RhCu2Ga (P4/mmm) was studied in PBEsol, where its resistivity times mean free path, ρλ (mean over directions) equals 15.47 10⁻¹⁶ Ω m², its resistivity times mean free path, ρλ (in the basal plane) equals 12.54 10⁻¹⁶ Ω m², its resistivity times mean free path, ρλ (along c) equals 28.99 10⁻¹⁶ Ω m², its Poisson's ratio (Hill average) equals 0.316, its longitudinal speed of sound in a polycrystal equals 5.423 km/s and its transverse speed of sound in a polycrystal equals 2.811 km/s.

Within PBEsol, tetragonal CoGa2 (P4/mmm) is found to have a resistivity times mean free path, ρλ (mean over directions) of 9.082 10⁻¹⁶ Ω m², a resistivity times mean free path, ρλ (in the basal plane) of 7.442 10⁻¹⁶ Ω m², a resistivity times mean free path, ρλ (along c) of 16.24 10⁻¹⁶ Ω m², a Poisson's ratio (Hill average) of 0.276, a longitudinal speed of sound in a polycrystal of 5.524 km/s and a transverse speed of sound in a polycrystal of 3.075 km/s.